Hg2MgS3 [Imm2, #44], Hg vacancy by HSE06 (remark: further charges may be stable) -> (2+/4+) level relative to the valence band maximum 0.40 eV, (2+/4+) level's depth below the conduction band minimum 1.14 eV, (0/2+) level relative to the valence band maximum 0.65 eV, (0/2+) level's depth below the conduction band minimum 0.89 eV, (2-/0) level relative to the valence band maximum 0.92 eV, (2-/0) level's depth below the conduction band minimum 0.61 eV
AlCo2Mn [Fm-3m, #225], +2.4% biaxial strain in the (111) plane by CHGNet 0.3.0 (machine-learned potential) -> lowest Γ-point phonon frequency excluding acoustic modes (imaginary reported as negative) 160.2 cm⁻¹